First-principles data

According to PET-OMAD-S (machine-learned potential), strontium tungsten oxide (Sr2WO5) in #15 ((001) plane strained biaxially by -1.2%) has a highest zone-center phonon frequency of the computed cell of 848.8 cm⁻¹, a strain energy per atom of 2.081 meV atom⁻¹ and a mean in-plane stress (negative in compression) of -1.963 GPa.